According to r2SCAN, the (101) facet of CoPdP (space group P4/nmm) (Pd termination above Co) has a work function of 4.71 eV.

At the PBEsol level, Ni₅CuGa₄ (space group P4/mmm) shows a density of states within about 0.2 eV of the Fermi level of 0.471 states/eV per atom.

At the r2SCAN level, TiIr on diamond(001) shows an interface energy of 3.60 J/m².

According to r2SCAN, CaMnAs₂ (space group P4/nmm) has a quadrupole coupling size (Mn) of 14.9 MHz and a highest NQR line (Mn) of 4.46 MHz.

According to r2SCAN, Sc2TiS4 (space group C2/m) has an electrons per atom (filled shells, Sc 3d) of 1.7, an electrons per atom (filled shells, Ti 3d) of 2.7, a band centre from the valence band top (filled shells, Ti 3d) of -2.28 eV, an electrons per atom (filled shells, S 3p) of 4.8 and a band centre from the valence band top (filled shells, S 3p) of -4.07 eV.

According to r2SCAN, Y₃Zr₃NiTe₂ (space group P6̄2m) has a field gradient Vzz (Ni) of 2.45 ×10²¹ V/m², a field gradient's asymmetry (Ni) of 0.00, a quadrupole coupling size (Ni) of 9.61 MHz, a highest NQR line (Ni) of 4.80 MHz, a field gradient Vzz (Te) of -11.7 ×10²¹ V/m² and a field gradient's asymmetry (Te) of 0.00.

According to MACE-MPA-0 (machine-learned potential), Yb₂ScInO (space group P4/mmm) has a formation energy of -1.55 eV/atom.

According to r2SCAN+rVV10, Nb₂Se (space group P4/nmm) has a bulk modulus of 83 GPa.